## ordered In$_{0.25}$Ga$_{0.75}$Sb$_{0.5}$As$_{0.5}$ [R3m, #160]
HSEsol results
volume of the conventional unit cell (hexagonal axes): 636.1 Å³
number of atoms in the cell: 24

## Mn$_5$Ge [Cmmm, #65]
PBEsol results
remark: doubtful
volume of the conventional unit cell: 133.5 Å³
number of formula units Z: 2
volume per atom: 11.12 Å³

## GeO2 [P21/c]
rev-vdW-DF2 results
volume of the conventional unit cell (Z = 24): 1263 Å³
volume per atom: 17.55 Å³

## GaInS$_3$ [R3c, #161]
PET-OMAD-S (machine-learned potential) results
volume of the conventional unit cell (hexagonal axes): 597.3 Å³
number of formula units Z: 6

## GaInO$_3$ [P6$_3$/mmc, #194]
MACE-MPA-0 (machine-learned potential) results
volume of the conventional unit cell: 120.1 Å³
number of atoms in the cell: 10
volume per atom: 12.01 Å³

## Nb$_3$Ta$_4$ [R$\bar{3}$m, #166]
mBEEF results
volume of the conventional unit cell (hexagonal axes, Z = 3): 365.3 Å³

## MgZn2-type Mn$_2$Hf
optB88-vdW results
volume of the conventional unit cell (12 atoms): 167.2 Å³

## Sn$_2$C [Fm$\bar{3}$m, #225]
HSE06 results
volume of the conventional unit cell (Z = 4): 249.2 Å³

## Sc$_2$YN$_3$ [P$\bar{3}$m1, #164]
rSCAN results
volume of the conventional unit cell: 74.70 Å³
number of formula units Z: 1

## Al$_8$Cu$_9$La$_2$ [R$\bar{3}$m, #166]
PBE results
volume of the conventional unit cell (hexagonal axes): 897.2 Å³
number of formula units Z: 3

## In$_2$LaKI$_6$ [R3, #146]
PBEsol results
volume of the conventional unit cell (hexagonal axes, Z = 3): 1380 Å³
volume per atom: 45.99 Å³

## BaV2H2 [P-3m1]
PBE results
volume of the conventional unit cell (Z = 1): 84.16 Å³
volume per atom: 16.83 Å³

## ordered Zr$_{0.5}$Ti$_{0.5}$N [P4/mmm, #123]
LDA results
volume of the conventional unit cell (4 atoms): 41.93 Å³

## AlB2-type titanium diboride [P6/mmm, #191]
PBE results
volume of the conventional unit cell: 25.69 Å³
number of atoms in the cell: 3

## C (carbon) [Ia$\bar{3}$, #206]
PBE results
volume of the conventional unit cell: 89.41 Å³
number of atoms in the cell: 16

## TbNaS$_2$ [R$\bar{3}$m, #166]
r2SCAN results
volume of the conventional unit cell (hexagonal axes): 272.5 Å³
number of formula units Z: 3
volume per atom: 22.71 Å³

## Ga$_4$Y$_2$Ba$_6$O$_{15}$ [P2/c, #13]
HSE06 results
volume of the conventional unit cell (Z = 2): 876.4 Å³

## C$_6$H$_6$N$_2$OS$_2$ [P2$_1$, #4]
r2SCAN+rVV10 results
volume of the conventional unit cell: 378.1 Å³
number of atoms in the cell: 34

## ordered Hf$_{0.5}$Ti$_{0.5}$O$_2$ [Pmn2$_1$, #31]
MACE-MPA-0 (machine-learned potential) results
volume of the conventional unit cell (12 atoms): 157.1 Å³

## Cs$_6$H$_2$ClF$_3$ [Cm, #8]
r2SCAN+D3(BJ) results
volume of the conventional unit cell (Z = 2): 731.8 Å³
volume per atom: 30.49 Å³

## body-centered tetragonal indium
PET-OMAD-S (machine-learned potential) results
remark: doubtful
volume of the conventional unit cell (2 atoms): 51.19 Å³

## NbS$_2$ICl [P$\bar{1}$, #2]
rev-vdW-DF2 results
volume of the conventional unit cell: 250.0 Å³
number of formula units Z: 2
volume per atom: 25.00 Å³

## face-centered cubic palladium
PBEsol results
volume of the conventional unit cell (4 atoms): 58.09 Å³

## MnPtCo$_2$ [Pmmm, #47]
r2SCAN results
volume of the conventional unit cell: 51.66 Å³
number of atoms in the cell: 4

## NiMo$_3$ [Pm$\bar{3}$m, #221]
PBEsol results
volume of the conventional unit cell: 56.16 Å³
number of formula units Z: 1
volume per atom: 14.04 Å³

## cubic double perovskite Sr2MnWO6 [Fm-3m]
MACE-MPA-0 (machine-learned potential) results
volume of the conventional unit cell (40 atoms): 550.3 Å³

## Zr$_2$SeBr$_5$ [Amm2, #38]
rev-vdW-DF2 results
volume of the conventional unit cell: 492.2 Å³
number of formula units Z: 2

## LaLi$_2$AsI$_2$ [I4/mmm, #139]
r2SCAN+rVV10 results
volume of the conventional unit cell: 345.0 Å³
number of formula units Z: 2

## MoNi3 [P63/mmc]
GAM results
volume of the conventional unit cell (8 atoms): 95.38 Å³

## PdRhLaP [Cmcm, #63]
r2SCAN results
volume of the conventional unit cell: 301.9 Å³
number of formula units Z: 4
volume per atom: 18.87 Å³

## Al$_2$Co$_3$Ta [P4/mmm, #123]
PBEsol results
volume of the conventional unit cell (6 atoms): 72.28 Å³

## AgCuZr$_6$ [Pm$\bar{3}$, #200]
MACE-MPA-0 (machine-learned potential) results
volume of the conventional unit cell (Z = 1): 163.2 Å³
volume per atom: 20.40 Å³